Calculated properties

With SevenNet-l3i5+D3(BJ) (machine-learned potential), we obtain for monoclinic LiAuO2 (C2/m, no. 12) a frequency of the lowest Γ-point optical mode (negative values denote imaginary frequencies) of -119.2 cm⁻¹.